DFT results

r2SCAN with HSE06 band edges run on Hf7TiO16 (space group P1), Nb_Hf, crystallographic site 1a located at 0.48, 0.48, 0.5 (remark: further charges may be stable) finished: 300 K emission peak width (FWHM) for capture of a VBM hole by the 0 charge state = 0.53 eV
r2SCAN+rVV10 run on Th4GeAsTe2 (space group P2/m) finished: absolute value of eQV_zz/h at the arsenic nucleus = 13.3 MHz, highest zero-field quadrupole resonance frequency of the As nuclei = 6.79 MHz
r2SCAN+rVV10 run on Ca4GeSe5 (space group I4) finished: shortest Ge–Se bond length = 2.55 Å, shortest Ca–Se bond length = 2.93 Å
MEAM (force field) run on FeNi (space group R-3m) finished: energy relative to the CsCl-type phase = -19.59 meV/atom